Calculated properties

According to HSE06, stannite Ag2ZnSnS4 (+0.5% equibiaxial strain in (110)) has an average volume per atom of 23 Å³/atom. According to HSE03, the (10-11) surface plane of rhombohedral MoPd4 in #166 (thickness t = 4.7 Å) (remark: doubtful) has a DOS near EF (about ±0.2 eV) of 0.694 states/eV per atom. At the r2SCAN+rVV10 level, CaGe2O5 in P-1 shows a G of 71 GPa and a Young's modulus E of 182 GPa. According to HSE06+SOC, electrons in Ca2GaTaO6 in P21/c has a Seebeck coefficient at 600 K and a carrier concentration of 1e+18 cm⁻³ of -732 μV/K, a Seebeck coefficient at 600 K and a carrier concentration of 1e+19 cm⁻³ of -534 μV/K, a Seebeck coefficient at 600 K and a carrier concentration of 1e+20 cm⁻³ of -340 μV/K and a Seebeck coefficient at 600 K and a carrier concentration of 1e+21 cm⁻³ of -166 μV/K. According to r2SCAN+rVV10, monoclinic La6GeSe3S2 in #12 has a per-atom electron population of the occupied La(5d) states of 2.0, a per-atom electron population of the occupied La(4f) states of 0.2, a barycentre of the filled part of the La 4f band referenced to the Fermi energy of -2.27 eV, a per-atom electron population of the occupied Ge(4s) states of 1.3, a barycentre of the filled part of the Ge 4s band referenced to the Fermi energy of -7.76 eV and a per-atom electron population of the occupied Ge(4p) states of 3.0. At the r2SCAN+rVV10 level, monoclinic K2NpBr4Cl2 in #12 shows an energy separation to the next valence band of the same spin of 0.00 eV. At the r2SCAN level, rhombohedral Y2Mg2In in #166 shows a hyperbolic spectral bandwidth Δ(ħω) of 0.00 eV and a mean ε2 over 800–2500 nm (interband only, no Drude term) of 33. According to r2SCAN, monoclinic Au5Ge2 in #15 has a density of states at the Fermi level with spin-orbit coupling of 0.37 per eV per atom.